DFT-r2SCAN run on SrMgSbH (#156) finished: magnetic moment = 0.00 μB/formula unit
r²SCANh run on Yb3(PO4)2 (#166) finished: total magnetic moment per formula unit = 0.00 μB
DFT-r2SCAN run on CuGaF6 (#102) finished: net moment = 0.00 μB per formula unit
DFT-r2SCAN run on TcAl6 (#63) finished: magnetic moment = 0.00 μB/formula unit
DFT-r2SCAN run on CaNi2Al (Pmma) finished: net moment = 0.00 μB per formula unit
r²SCAN+D3 run on Mg(OH)2·2H2O (#119) finished: total magnetic moment = 0.00 μB/formula unit
r²SCAN+rVV10 run on Cs2HgTe4 (I-42d) finished: magnetic moment = 0.00 μB/formula unit
r²SCANh run on Zn16Nb7AsN24 (#6) finished: total magnetic moment = 0.00 μB per formula unit
r²SCAN+rVV10 run on CsSiF5 (#160) finished: magnetic moment = 0.00 μB per formula unit
HSEsol run on Be2Ge2Sb3P (#5) finished: total spin moment per formula unit = 0.00 μB
DFT-r2SCAN run on MgGeAs2 (I-42d) finished: total magnetic moment = 0.00 μB/formula unit
r²SCAN+rVV10 run on NdBiAl2O6 (#44) (remark: 4f moments left out) finished: net moment = 0.00 μB/formula unit
OFR2 run on Ca3Fe2O5Br2 (#139) (remark: other calculations of this phase find no net moment) finished: total spin moment per formula unit = 7.89 μB
r²SCAN+rVV10 run on CoBe3 (Fm-3m) (remark: the magnetic order is undecided) finished: total magnetic moment = 0.00 μB per formula unit
DFT-r2SCAN run on LiNpO4 (#14) finished: magnetic moment per formula unit = 0.00 μB
DFT-HSE06 run on Ba2FeMoSe6 (#87) (remark: doubtful; another spin order may be lower) finished: magnetic moment = 2.02 μB/formula unit
DFT-r2SCAN run on EuPt2InSi (#129) finished: net moment = 0.00 μB/formula unit
DFT-r2SCAN run on Ca2TiMnBi4 (#115) (remark: doubtful; another spin order may be lower) finished: magnetic moment = 2.77 μB/formula unit
HISS run on Mn3Pb (#225) (remark: not the ground state) finished: total spin moment = 14.09 μB/formula unit
r²SCAN+rVV10 run on CuMo2Cl7 (P21/m) finished: magnetic moment per formula unit = 0.00 μB
DFT-HSE06 run on RbAgHfTe3 (#11) finished: magnetic moment = 0.00 μB per formula unit
DFT-r2SCAN run on AgCo2SeCl3 (#17) finished: magnetic moment = 0.00 μB/formula unit
DFT-PBE run on MgPtGe (F-43m) finished: magnetic moment = 0.00 μB per formula unit
DFT-r2SCAN run on AgTe2 (#5) finished: magnetic moment = 0.00 μB per formula unit